Computed values

At the r2SCAN+rVV10 shifted to the HSE06 gap level, C$_{12}$H$_{13}$BrO$_{3}$ (P2$_{1}$) shows a long-wavelength index of refraction of 1.73, an electronic contribution to the dielectric constant of 3.01, a RI at 589 nm of 1.77, a long-wavelength Δn of 0.065, a Δn(589 nm) of 0.073 and an Abbe value of 32.